- Mn5Ni (space group P-62m): OFR2 mean atomic volume 10.3 A^3/atom
- La5YN6 (space group C2/m): DFT (r2SCAN) ⟨q_Bader⟩(La) 1.81 e, ⟨q_Bader⟩(Y) 1.98 e, ⟨q_Bader⟩(N) -1.84 e